Calculated properties

Q: What does GGA-PBE give for BaZnSbH [P3m1, no. 156]?
A: The magnetic moment is 0.00 μB per formula unit.

Q: What does r²SCAN give for HfCu2 [I4/mmm, no. 139]?
A: The magnetic moment is 0.00 μB per formula unit.

Q: What does r²SCAN give for Ca3In10Sb2Te [P4/mmm]?
A: The magnetic moment is 0.00 μB per formula unit.

Task: estimate the r²SCAN+rVV10 result for Ta2RuOs [Fm-3m] (remark: the magnetic order is undecided).
Answer: magnetic moment 0.95 μB per formula unit

Q: What does r²SCAN+rVV10 give for Y3SbP [Pnma, no. 62]?
A: The magnetic moment is 0.19 μB per formula unit.

Task: estimate the r²SCAN result for Ba3In2O6 [I4/mmm].
Answer: magnetic moment 0.00 μB per formula unit

Task: estimate the HSE06+D3 result for Pb3Bi2Po2S4 [R-3m, no. 166].
Answer: magnetic moment 0.00 μB per formula unit

Q: What does r²SCAN+U give for NaV4O10 [P21/c, no. 14] (remark: the magnetic order is undecided)?
A: The magnetic moment is 0.00 μB per formula unit.

Task: estimate the HSE06 result for KLa4P3Te2 [R-3m].
Answer: magnetic moment 0.00 μB per formula unit

Task: estimate the HSEsol result for Ta3VPt4 [Fmm2] (remark: another spin order may be lower).
Answer: magnetic moment 0.87 μB per formula unit

Q: What does r²SCAN give for IrZn [C2/m, no. 12]?
A: The magnetic moment is 0.00 μB per formula unit.

Q: What does r²SCAN give for Rb3NaCa2F9 [P-3m1, no. 164]?
A: The magnetic moment is 1.00 μB per formula unit.

Task: estimate the r²SCAN result for Sr2PtScO6 [C2/m, no. 12].
Answer: magnetic moment 1.0 μB per formula unit

Q: What does r²SCAN give for LiMg2CoFeS5 [P3m1]?
A: The magnetic moment is 0.00 μB per formula unit.